Q: What does r2SCAN meta-GGA give for SrGe2 in R-3m?
A: The ΔE_hull is 11 meV per atom, the cohesive energy per atom is 3.75 eV per atom, the D(E_F) is 0.09 per eV per atom, the band value of the electronic specific heat coefficient is 0.60 mJ/(mol K²) and the density is 4.96 g cm⁻³.

Q: What does r2SCAN+rVV10 give for C3H5LiO2 in P21/c, #14?
A: The C_V at 50 K is 25 J/(mol K), the C_V at 100 K is 52 J/(mol K), the C_V at 200 K is 86 J/(mol K), the C_V at 298 K is 112 J/(mol K), the C_V at 600 K is 173 J/(mol K) and the C_V at 1000 K is 214 J/(mol K).